formula & space group & functional & conventional cell volume [Å³] & number of atoms in the cell \\
\hline
Co2Ni & I41/amd & PET-OMat-S (machine-learned potential) & 259.5 & 24 \\